Calculated properties

orthorhombic Ru₂NiSn₃ (Cmmm) | DFT (LDA) | unit cell volume (Z = 2): 216.9 Å³ | volume per atom: 18.08 Å³
tetragonal Ti₈Cd (I4/mmm) | DFT-PBEsol | volume of the unit cell (18 atoms): 304.9 Å³